| Compound | Space group | Functional | Tr(ε_∞)/3 |
|---|---|---|---|
| CaAg2SnSe4 | I222 | r2SCAN+rVV10 and r2SCAN | 7.57 |
| BaAg₂SnSe₄ | I222 | r2SCAN+rVV10 and r2SCAN | 7.19 |